First-principles data

PET-MAD predicts that thorium silicate [I4_1/amd] has a rise of pressure for each kelvin at fixed volume and 300 K by a learned potential of 1.05 MPa/K. PET-OMat gives PaTaRe2 [Fm-3m] a rise of pressure for each kelvin at fixed volume and 300 K by a learned potential of 4.33 MPa/K. PET-OMAD gives half-Heusler TaFeSb [F-43m] a rise of pressure for each kelvin at fixed volume and 300 K by a learned potential of 3.37 MPa/K. PET-OMAD predicts that K2HgSiSe4 [I-42m] has a rise of pressure for each kelvin at fixed volume and 300 K by a learned potential of 1.97 MPa/K. PET-OMat predicts that PrRuC2 [Amm2] has a rise of pressure for each kelvin at fixed volume and 300 K by a learned potential of 4.86 MPa/K. PET-OMAD gives calcium fluoride [P-62m] a rise of pressure for each kelvin at fixed volume and 300 K by a learned potential of 8.23 MPa/K. PET-OMAD predicts that TaSiSb [P4/nmm] has a rise of pressure for each kelvin at fixed volume and 300 K by a learned potential of 3.41 MPa/K. PET-OMAD gives ZrAuGa [F-43m] a rise of pressure for each kelvin at fixed volume and 300 K by a learned potential of 3.12 MPa/K. PET-OMAD predicts that NaCdBi [F-43m] has a rise of pressure for each kelvin at fixed volume and 300 K by a learned potential of 2.36 MPa/K. PET-MAD predicts that InVMoO7 [R3] has a rise of pressure for each kelvin at fixed volume and 300 K by a learned potential of 0.35 MPa/K. PET-OMAD predicts that CaMg2Sb2 [P-3m1] has a rise of pressure for each kelvin at fixed volume and 300 K by a learned potential of 1.97 MPa/K. PET-OMAD gives half-Heusler NbIrSn a rise of pressure for each kelvin at fixed volume and 300 K by a learned potential of 3.03 MPa/K. PET-OMAD gives barium metatantalate [Fm-3m] a rise of pressure for each kelvin at fixed volume and 300 K by a learned potential of 1.74 MPa/K. PET-OMAD gives SrPdPt [Imma] a rise of pressure for each kelvin at fixed volume and 300 K by a learned potential of 4.01 MPa/K. PET-OMat gives ThRe2Si2 [Imma] a rise of pressure for each kelvin at fixed volume and 300 K by a learned potential of 3.04 MPa/K. PET-OMAD predicts that Hf6Ni8Ir8Si7 [Fm-3m] has a rise of pressure for each kelvin at fixed volume and 300 K by a learned potential of 5.86 MPa/K.